At the BEEF-vdW level, La2Ir3InSi4 [P-4m2, tetragonal] (under 1.5 GPa pressure) shows a calculated E_g of 0.0 eV.
According to rVV10, CFN [P4/nmm, tetragonal] has an E_f of -0.1 eV/atom.
According to r2SCAN+rVV10, TlCdBr3 [Pnma, orthorhombic] has a vibrational contribution to the free energy at 50 K of 13 meV atom⁻¹, a vibrational contribution to the free energy at 100 K of 3 meV atom⁻¹, a vibrational contribution to the free energy at 200 K of -32 meV atom⁻¹, a vibrational contribution to the free energy at 298 K of -79 meV atom⁻¹, a vibrational contribution to the free energy at 600 K of -269 meV atom⁻¹ and a vibrational contribution to the free energy at 1000 K of -581 meV atom⁻¹.
According to Boltzmann equation in PET-MAD, on a structure that the potential relaxed and DFT didn't, MgZn3N2I2 [Pbca, orthorhombic] (temperature: 300) has a MLIP-BTE ⟨κ_lat⟩ at room temperature of 0.93 W/mK, a largest principal value of the lattice thermal conductivity tensor at room temperature (machine learning interatomic potential, phonon BTE) of 1.27 W/mK, a phonon thermal conductivity κ_ph in the direction where it is lowest, from the Boltzmann equation with an ML potential at room temperature of 0.67 W/mK, a lattice thermal conductivity anisotropy ratio κ_max/κ_min at room temperature (BTE, machine-learned potential) of 1.89, a MLIP-BTE average κ_lat at room temperature with no isotope scattering of 0.96 W/mK and a mean relative phonon linewidth at room temperature (BTE, machine-learning potential) of 6.33 %.